Computed values

| Crystal | Space group | Theory | Lifetime of electrons at 2 eV by G0W0 [fs] | Inelastic mean free path of electrons at 2 eV by G0W0 [nm] | Inelastic mean free path of electrons at 5 eV by G0W0 [nm] | Lifetime of holes at 2 eV by G0W0 [fs] | Inelastic mean free path of holes at 2 eV by G0W0 [nm] |
|---|---|---|---|---|---|---|---|
| MgTi<sub>4</sub>N<sub>5</sub> | Immm | G₀W₀@r2SCAN | 2.6 | 0.5 | 0.3 | 6.9 | 3.17 |
| Sc<sub>2</sub>OsRh | Fm-3m | G₀W₀@r2SCAN | 11.9 | 5.5 | 1.0 | 6.3 | 1.8 |
| Rh3In2S2 | R-3m | G₀W₀@r2SCAN | 5.1 | 2.3 | 1.3 | 3.0 | 0.68 |
| L12 TiIr<sub>3</sub> | Pm-3m | G₀W₀@r2SCAN | 17.1 | 5.0 | 1.3 | 5.6 | 2.1 |